{"formula": "Rb4TlBr5", "sg": "I4", "xc": "PBEsol", "G_VRH [GPa]": 7.00, "VRH-averaged elastic modulus E [GPa]": 18.19, "elastic stiffness c11 [GPa]": 31.88, "elastic stiffness c12 [GPa]": 8.94, "elastic stiffness c13 [GPa]": 4.60, "elastic stiffness c33 [GPa]": 36.26}